r²SCAN+U run on tetragonal Ra₂Cu₂CmNbO₈ (space group P4/mmm) finished: average volume of radium atoms by Bader partitioning = 24.4 Å^3, average volume of copper atoms by Bader partitioning = 10.4 Å^3, mean Bader volume per curium atom = 16.1 Å^3, average volume of niobium atoms by Bader partitioning = 8.7 Å^3, average volume of oxygen atoms by Bader partitioning = 12.5 Å^3
r2SCAN meta-GGA run on Ga2Al2GeO8 (space group C2/m) finished: average volume of gallium atoms by Bader partitioning = 8.4 Å^3, average volume of aluminum atoms by Bader partitioning = 3.2 Å^3, average volume of germanium atoms by Bader partitioning = 6.1 Å^3, average volume of oxygen atoms by Bader partitioning = 13.0 Å^3
r2SCAN meta-GGA run on Ti6ZnTe2 (space group P-62m) finished: average volume of titanium atoms by Bader partitioning = 13.4 Å^3, average volume of zinc atoms by Bader partitioning = 21.3 Å^3, average volume of tellurium atoms by Bader partitioning = 29.9 Å^3
r2SCAN meta-GGA run on orthorhombic TaPtB (space group Cmcm) finished: average volume of tantalum atoms by Bader partitioning = 11.7 Å^3, average volume of platinum atoms by Bader partitioning = 17.6 Å^3, average volume of boron atoms by Bader partitioning = 8.5 Å^3
r²SCAN+rVV10 run on Ag8AuTe6 (space group R-3) finished: average volume of silver atoms by Bader partitioning = 19.0 Å^3, average volume of gold atoms by Bader partitioning = 22.3 Å^3, average volume of tellurium atoms by Bader partitioning = 31.2 Å^3
r2SCAN meta-GGA run on cubic TiPdAuIn (space group F-43m) finished: average volume of titanium atoms by Bader partitioning = 10.6 Å^3, average volume of palladium atoms by Bader partitioning = 19.6 Å^3, average volume of gold atoms by Bader partitioning = 22.2 Å^3, average volume of indium atoms by Bader partitioning = 16.3 Å^3
r2SCAN meta-GGA run on monoclinic NiIn₃Sn (space group C2/m) finished: average volume of nickel atoms by Bader partitioning = 15.8 Å^3, average volume of indium atoms by Bader partitioning = 23.7 Å^3, average volume of tin atoms by Bader partitioning = 26.3 Å^3
r2SCAN meta-GGA run on RbCdAsO4 (space group P21/m) finished: average volume of rubidium atoms by Bader partitioning = 26.9 Å^3, average volume of cadmium atoms by Bader partitioning = 15.2 Å^3, average volume of arsenic atoms by Bader partitioning = 7.6 Å^3, average volume of oxygen atoms by Bader partitioning = 16.6 Å^3
r²SCAN+rVV10 run on Ca4BiAs2 (space group I-42d) finished: average volume of calcium atoms by Bader partitioning = 14.9 Å^3, average volume of bismuth atoms by Bader partitioning = 48.0 Å^3, average volume of arsenic atoms by Bader partitioning = 41.3 Å^3
r2SCAN meta-GGA run on LiHoSe2 (space group R-3m) finished: average volume of lithium atoms by Bader partitioning = 4.1 Å^3, average volume of holmium atoms by Bader partitioning = 15.7 Å^3, average volume of selenium atoms by Bader partitioning = 35.8 Å^3
r2SCAN meta-GGA run on K2Mg2Si2O7 (space group P-31m) finished: average volume of potassium atoms by Bader partitioning = 15.5 Å^3, average volume of magnesium atoms by Bader partitioning = 4.7 Å^3, average volume of silicon atoms by Bader partitioning = 2.9 Å^3, average volume of oxygen atoms by Bader partitioning = 14.5 Å^3
r²SCAN+rVV10 run on monoclinic Cs₂NaVS₄ (space group P2₁/m) finished: average volume of cesium atoms by Bader partitioning = 38.3 Å^3, average volume of sodium atoms by Bader partitioning = 9.4 Å^3, average volume of vanadium atoms by Bader partitioning = 9.7 Å^3, average volume of sulfur atoms by Bader partitioning = 36.2 Å^3
r²SCAN+rVV10 run on orthorhombic MgBi₂ (space group Cmcm) finished: average volume of magnesium atoms by Bader partitioning = 8.3 Å^3, average volume of bismuth atoms by Bader partitioning = 38.2 Å^3
r²SCAN+U run on monoclinic CuNi₂(PO₄)₂ (space group P2₁/c) finished: average volume of copper atoms by Bader partitioning = 10.2 Å^3, average volume of nickel atoms by Bader partitioning = 9.7 Å^3, average volume of phosphorus atoms by Bader partitioning = 2.7 Å^3, average volume of oxygen atoms by Bader partitioning = 13.3 Å^3
r2SCAN meta-GGA run on MnRh7 (space group Fm-3m) finished: average volume of manganese atoms by Bader partitioning = 9.7 Å^3, average volume of rhodium atoms by Bader partitioning = 14.3 Å^3
r2SCAN meta-GGA run on K2SrGeO4 (space group I-4) finished: average volume of potassium atoms by Bader partitioning = 21.0 Å^3, average volume of strontium atoms by Bader partitioning = 19.4 Å^3, average volume of germanium atoms by Bader partitioning = 8.6 Å^3, average volume of oxygen atoms by Bader partitioning = 19.5 Å^3
r2SCAN meta-GGA run on trigonal Ti₈Ga₂C₃N₃ (space group P-3m1) finished: average volume of titanium atoms by Bader partitioning = 8.7 Å^3, average volume of gallium atoms by Bader partitioning = 21.5 Å^3, average volume of carbon atoms by Bader partitioning = 12.5 Å^3, average volume of nitrogen atoms by Bader partitioning = 11.5 Å^3
r²SCAN+rVV10 run on triclinic C₈H₆BrCl₃O (space group P-1) finished: average volume of carbon atoms by Bader partitioning = 9.1 Å^3, average volume of hydrogen atoms by Bader partitioning = 5.8 Å^3, average volume of oxygen atoms by Bader partitioning = 12.8 Å^3, average volume of bromine atoms by Bader partitioning = 34.9 Å^3, average volume of chlorine atoms by Bader partitioning = 29.4 Å^3
r2SCAN meta-GGA run on rhombohedral Y₂Cu₅Zn₁₂ (space group R-3m) finished: average volume of yttrium atoms by Bader partitioning = 16.0 Å^3, average volume of copper atoms by Bader partitioning = 13.6 Å^3, average volume of zinc atoms by Bader partitioning = 15.0 Å^3
r2SCAN meta-GGA run on monoclinic La₃NiCu₃ (space group C2/m) finished: average volume of lanthanum atoms by Bader partitioning = 24.9 Å^3, average volume of nickel atoms by Bader partitioning = 19.0 Å^3, average volume of copper atoms by Bader partitioning = 21.8 Å^3
r2SCAN meta-GGA run on Ca3MgRh (space group C2/m) finished: average volume of calcium atoms by Bader partitioning = 18.5 Å^3, average volume of magnesium atoms by Bader partitioning = 36.7 Å^3, average volume of rhodium atoms by Bader partitioning = 52.3 Å^3
r²SCAN+U run on Ba2Fe(BO3)2 (space group P-1) finished: average volume of barium atoms by Bader partitioning = 21.9 Å^3, average volume of iron atoms by Bader partitioning = 9.8 Å^3, average volume of boron atoms by Bader partitioning = 1.6 Å^3, average volume of oxygen atoms by Bader partitioning = 14.0 Å^3
r²SCAN+U run on orthorhombic Mg₁₄NiMnO₁₆ (space group Pmmm) finished: average volume of magnesium atoms by Bader partitioning = 4.5 Å^3, average volume of nickel atoms by Bader partitioning = 8.7 Å^3, average volume of manganese atoms by Bader partitioning = 8.9 Å^3, average volume of oxygen atoms by Bader partitioning = 13.8 Å^3
r²SCAN+rVV10 run on monoclinic Bi(AsF₆)F₂ (space group P2₁/m) finished: average volume of bismuth atoms by Bader partitioning = 16.4 Å^3, average volume of arsenic atoms by Bader partitioning = 5.0 Å^3, average volume of fluorine atoms by Bader partitioning = 14.1 Å^3